DFT results

ScP2 (scandium phosphide) in P6/mmm was studied in DFT (PBEsol), where its cell volume (3 atoms) equals 48.42 Å³ and its volume per atom equals 16.14 Å³.

Within DFT (r2SCAN), GaAlF6 (gallium aluminum fluoride) in R-3 is found to have a cell volume (hexagonal axes) of 266.4 Å³ and a number of formula units Z of 3.

Within LAK, CaScCu2Si2 in P-3m1 is found to have a unit cell volume of 108.0 Å³ and a number of formula units Z of 1.

LaMgNiAgIn2 in Cmcm was studied in DFT (r2SCAN), where its cell volume equals 532.3 Å³ and its number of formula units Z equals 4.